Computed values

r²SCAN predicts that a randomly substituted solid solution of MnIr0.25Ga0.75 in P4/mmm, no. 123 has an enthalpy of mixing of 3.4 meV atom⁻¹, an alloy interaction parameter of 0.036 eV per shared site, a theoretical density of 9.01 g cm⁻³ and an excess volume relative to Vegard's law of 2.4 %.
r²SCAN gives a random alloy of Bi12Ti0.333Sn0.667O20 in I23 an enthalpy of mixing of 0.0 meV atom⁻¹, an alloy interaction parameter of 0.003 eV per shared site, a theoretical density of 9.03 g cm⁻³ and an excess volume relative to Vegard's law of 0.0 %.
r²SCAN+U gives a randomly substituted solid solution of Sr3V1.5Ti0.5O7 in I4/mmm, no. 139 an enthalpy of mixing of -7.5 meV atom⁻¹, an alloy interaction parameter of -0.240 eV per shared site, a theoretical density of 5.19 g cm⁻³ and an excess volume relative to Vegard's law of 0.0 %.
r²SCAN+rVV10 predicts that a randomly substituted solid solution of Sr2.25Ca0.75SiO in Pnma, no. 62 has an enthalpy of mixing of 15.7 meV atom⁻¹, an alloy interaction parameter of 0.140 eV per shared site, a theoretical density of 3.73 g cm⁻³ and an excess volume relative to Vegard's law of 0.3 %.
r²SCAN gives a randomly substituted solid solution of Sr0.905Ba0.095TiO3 in Pm-3m, no. 221 an enthalpy of mixing of 0.7 meV atom⁻¹, an alloy interaction parameter of 0.038 eV per shared site, a theoretical density of 5.19 g cm⁻³ and an excess volume relative to Vegard's law of 0.4 %.
r²SCAN gives a randomly substituted solid solution of Mo1.5Ni0.5B in I4/mcm, no. 140 an enthalpy of mixing of 87.2 meV atom⁻¹, an alloy interaction parameter of 0.698 eV per shared site, a theoretical density of 8.95 g cm⁻³ and an excess volume relative to Vegard's law of 2.0 %.
r²SCAN predicts that a randomly substituted solid solution of CaSn0.75Zr0.25O3 in Pnma, no. 62 has an enthalpy of mixing of -2.5 meV atom⁻¹, an alloy interaction parameter of -0.068 eV per shared site, a theoretical density of 5.31 g cm⁻³ and an excess volume relative to Vegard's law of 0.1 %.
r²SCAN predicts that a randomly substituted solid solution of V1.75Nb0.25O5 in C2/c, no. 15 has an enthalpy of mixing of 4.9 meV atom⁻¹, an alloy interaction parameter of 0.158 eV per shared site, a theoretical density of 4.36 g cm⁻³ and an excess volume relative to Vegard's law of 0.5 %.
r²SCAN predicts that a randomly substituted solid solution of Sr0.3Ba2.7V2O8 in R-3m, no. 166 has an enthalpy of mixing of 3.1 meV atom⁻¹, an alloy interaction parameter of 0.147 eV per shared site, a theoretical density of 5.10 g cm⁻³ and an excess volume relative to Vegard's law of 0.1 %.
r²SCAN predicts that a randomly substituted solid solution of Co2MnGa0.25Sb0.75 in Fm-3m, no. 225 has an enthalpy of mixing of -9.9 meV atom⁻¹, an alloy interaction parameter of -0.211 eV per shared site, a total spin moment per atom of 1.38 μB per atom, a theoretical density of 9.12 g cm⁻³ and an excess volume relative to Vegard's law of -0.1 %.
r²SCAN predicts that a randomly substituted solid solution of Mg0.5Pd0.5F2 in P4_2/mnm, no. 136 has an enthalpy of mixing of 28.9 meV atom⁻¹, an alloy interaction parameter of 0.346 eV per shared site, a total spin moment per atom of 0.00 μB per atom, a theoretical density of 4.59 g cm⁻³ and an excess volume relative to Vegard's law of 0.8 %.
r²SCAN gives a random alloy of Cu1.083Ag1.917PSe4 in Pmn21 an enthalpy of mixing of 11.2 meV atom⁻¹, an alloy interaction parameter of 0.130 eV per shared site, a theoretical density of 5.64 g cm⁻³ and an excess volume relative to Vegard's law of 0.2 %.
r²SCAN predicts that a randomly substituted solid solution of Mn0.25Sc0.75Pd in Pm-3m, no. 221 has an enthalpy of mixing of 19.2 meV atom⁻¹, an alloy interaction parameter of 0.205 eV per shared site, a theoretical density of 7.45 g cm⁻³ and an excess volume relative to Vegard's law of 0.3 %.
r²SCAN predicts that a randomly substituted solid solution of Ba1.5Sr0.5Nb5O9 in P4/mmm, no. 123 has an enthalpy of mixing of 0.6 meV atom⁻¹, an alloy interaction parameter of 0.026 eV per shared site, a theoretical density of 6.71 g cm⁻³ and an excess volume relative to Vegard's law of 0.0 %.
r²SCAN gives a randomly substituted solid solution of CuAl0.375Ga0.625S2 in I-42d, no. 122 an enthalpy of mixing of 0.7 meV atom⁻¹, an alloy interaction parameter of 0.011 eV per shared site, a theoretical density of 4.07 g cm⁻³ and an excess volume relative to Vegard's law of 0.0 %.
r²SCAN gives a randomly substituted solid solution of Pd0.492Pt0.508 in Fm-3m, no. 225 an enthalpy of mixing of -27.9 meV atom⁻¹, an alloy interaction parameter of -0.111 eV per shared site, a total spin moment per atom of 0.33 μB per atom, a theoretical density of 16.65 g cm⁻³ and an excess volume relative to Vegard's law of -0.2 %.
r²SCAN predicts that a random alloy of Al0.5Tb0.5B2 in P6/mmm (remark: The cell didn't keep the structure that is given, since its atoms moved up to 1.0 Å from their sites, so its values are those of a distorted form) has an enthalpy of mixing of 52.0 meV atom⁻¹, an alloy interaction parameter of 0.624 eV per shared site, a theoretical density of 5.77 g cm⁻³ and an excess volume relative to Vegard's law of 7.2 %.
r²SCAN gives a random alloy of CuGaS1.5Se0.5 in I-42d an enthalpy of mixing of 5.8 meV atom⁻¹, an alloy interaction parameter of 0.062 eV per shared site, a theoretical density of 4.74 g cm⁻³ and an excess volume relative to Vegard's law of -0.1 %.
r²SCAN+U predicts that a randomly substituted solid solution of Sr2Mo0.5Ru0.5O4 in Immm, no. 71 (remark: One of its two starts of the spins gave no result, and may have been far lower, so its energies are only upper limits) has an enthalpy of mixing of -5.0 meV atom⁻¹, an alloy interaction parameter of -0.139 eV per shared site, a total spin moment per atom of 0.16 μB per atom, a theoretical density of 5.74 g cm⁻³ and an excess volume relative to Vegard's law of -0.3 %.
r²SCAN+rVV10 gives a randomly substituted solid solution of PtTe1.48S0.52 in P-3m1, no. 164 an enthalpy of mixing of 48.0 meV atom⁻¹, an alloy interaction parameter of 0.374 eV per shared site, a theoretical density of 9.33 g cm⁻³ and an excess volume relative to Vegard's law of 2.2 %.
r²SCAN+rVV10 gives a randomly substituted solid solution of AgIn0.25Ga0.75Se2 in I-42d, no. 122 an enthalpy of mixing of 2.5 meV atom⁻¹, an alloy interaction parameter of 0.053 eV per shared site, a theoretical density of 5.71 g cm⁻³ and an excess volume relative to Vegard's law of -0.1 %.
r²SCAN+rVV10 predicts that a randomly substituted solid solution of Bi1.25Cr0.75S3 in P1, no. 1 (remark: The cell didn't keep the structure that is given, since its atoms moved up to 1.3 Å from their sites, so its values are those of a distorted form) has an enthalpy of mixing of 53.3 meV atom⁻¹, an alloy interaction parameter of 0.568 eV per shared site, a total spin moment per atom of 0.45 μB per atom, a theoretical density of 5.71 g cm⁻³ and an excess volume relative to Vegard's law of 1.0 %.
r²SCAN predicts that a randomly substituted solid solution of Ba0.9Ca0.1MoO4 in I4_1/a, no. 88 has an enthalpy of mixing of 7.8 meV atom⁻¹, an alloy interaction parameter of 0.517 eV per shared site, a theoretical density of 4.86 g cm⁻³ and an excess volume relative to Vegard's law of 0.1 %.
r²SCAN predicts that a random alloy of Ti0.25Zr0.75 in P63/mmc has an enthalpy of mixing of 40.0 meV atom⁻¹, an alloy interaction parameter of 0.213 eV per shared site, a theoretical density of 6.08 g cm⁻³ and an excess volume relative to Vegard's law of 0.5 %.